Simulation summary

We ran HSE06 on O6PtSiSr2 (I4/m) and found that its unit cell volume (Z = 2) is 220.2 Å³.

When AsBiMg2O6 (R3) is calculated with MACE-MPA-0 (machine-learned potential), the unit cell volume (hexagonal axes, 30 atoms) is 352.8 Å³.

We ran PBEsol on Ag2Se2SiTe (Imm2) and found that its unit cell volume (Z = 2) is 310.3 Å³ and its volume per atom is 25.86 Å³.

We ran EAM (force field) on AgCo (P-6m2) and found that its unit cell volume is 28.56 Å³ and its number of atoms in the cell is 2.

We ran LDA on MoRu2V3 (P4/mmm) and found that its unit-cell volume (Z = 1) is 79.31 Å³.

When GeOs2Ru2Sn3 (P1) is calculated with MACE-MPA-0 (machine-learned potential), the unit cell volume is 133.7 Å³ and the number of formula units Z is 1.

We ran PBE on SmAuSi (P4/nmm) and found that its cell volume is 133.9 Å³, its number of atoms in the cell is 6 and its volume per atom is 22.31 Å³.

When AuPt2Zn5 (I4/mmm) is calculated with PBEsol, the conventional cell volume (Z = 2) is 230.5 Å³.

We ran r2SCAN+rVV10 on Ca2GeS2Se2Sr (Cm) and found that its conventional cell volume is 409.6 Å³ and its number of atoms in the cell is 16.

When rhombohedral CsGeI3 is calculated with SCAN, the volume of the conventional unit cell (hexagonal axes, Z = 3) is 622.8 Å³.

When F2HNa (I4/mcm) is calculated with PBE, the cell volume V is 165.6 Å³ and the number of formula units Z is 4.

We ran MS2 on 1T-PdTe2 and found that its unit-cell volume is 71.31 Å³ and its number of formula units Z is 1.

We ran rev-vdW-DF2 on Sn3Pb3C4Ge2 (P3m1) and found that its volume of the unit cell is 260.7 Å³ and its number of formula units Z is 1.

When CdCo2Mg (P4/mmm) is calculated with mBEEF (remark: not the ground state; doubtful), the volume of the conventional unit cell (4 atoms) is 60.06 Å³.

We ran r2SCAN+U on Cu2RhO2F (P-1) and found that its unit cell volume is 571.7 Å³ and its number of atoms in the cell is 48.

We ran SevenNet-0 (machine-learned potential) on Be2CdTe6Zn3 (P1) and found that its unit cell volume is 336.7 Å³ and its number of atoms in the cell is 12.

When CSc8Si5 (I-4) is calculated with r2SCAN, the cell volume is 522.1 Å³ and the number of formula units Z is 2.

We ran r2SCAN on Cs2F5K2Rb (C2/m) and found that its volume of the unit cell is 455.3 Å³ and its number of atoms in the cell is 20.

When C5Ca2Co5Y3 (P42/mmc) is calculated with r2SCAN, the cell volume (30 atoms) is 469.5 Å³.

When Br6KPb2Tl (R3) is calculated with r2SCAN, the cell volume (hexagonal axes, 30 atoms) is 1156 Å³.

When C3OV4 (Cmmm) is calculated with GFN1-xTB (tight binding), the volume of the unit cell is 140.4 Å³ and the number of atoms in the cell is 16.

When Mg4Ga6Se13 (I-43m) is calculated with r2SCAN+rVV10, the cell volume (Z = 2) is 1313 Å³.

We ran r2SCAN on RhPdAs (P4/nmm) and found that its cell volume is 93.23 Å³ and its number of formula units Z is 2.

When Dy4O9Ra3 (P3) is calculated with r2SCAN, the unit-cell volume (64 atoms) is 1126 Å³ and the volume per atom is 17.60 Å³.

We ran r2SCAN on Ir3RhSi2 (Pmc21) and found that its volume of the conventional unit cell is 160.4 Å³ and its number of atoms in the cell is 12.

When In2GaAl2P5 (Cm) is calculated with PET-OMat-S (machine-learned potential), the unit-cell volume is 458.1 Å³ and the number of formula units Z is 2.

We ran PBE on HfMn6P3Si (P-6m2) and found that its unit cell volume (11 atoms) is 136.3 Å³ and its volume per atom is 12.39 Å³.

We ran r2SCAN on Na2ScSbTe4 (P2/m) and found that its volume of the conventional unit cell (Z = 1) is 243.3 Å³ and its volume per atom is 30.41 Å³.

When NbO6ScSr2 (P4/mmm) is calculated with PW91, the unit-cell volume is 137.6 Å³, the number of atoms in the cell is 10 and the volume per atom is 13.76 Å³.

When PbS2 (Pa-3) is calculated with rev-vdW-DF2, the unit cell volume (Z = 4) is 340.9 Å³ and the volume per atom is 28.41 Å³.

We ran r2SCAN+U on YCuO3 (Cmme) and found that its unit cell volume is 245.0 Å³ and its number of formula units Z is 4.

We ran PBE on antiperovskite Ca3NBi (Pm-3m) and found that its unit cell volume is 118.8 Å³ and its number of atoms in the cell is 5.